Computed values

HSE06 with spin–orbit coupling predicts that BaCa2Sb2 in P-3m1 has a σ_a/τ (undoped, 900 K) of 0.00046 ×10¹⁸ per Ω m s and a ratio of c-axis electrical conductivity to relaxation time at 900 K without doping of 0.00032 ×10¹⁸ per Ω m s.
rVV10 gives ZrW2S5Se in Cm (+1.5% biaxial strain in the (001) plane) a lowest zone-center optical phonon frequency (negative if imaginary) of 52.71 cm⁻¹.
r2SCAN predicts that Zr4VGa3 in I4/mcm has a B_0 of 113 GPa.
r²SCAN+rVV10 predicts that ordered NaInTe1.5Se0.5 in C2 has a NN In–Se separation of 2.60 Å, a NN In–Te separation of 2.78 Å and a NN Na–Se separation of 2.86 Å.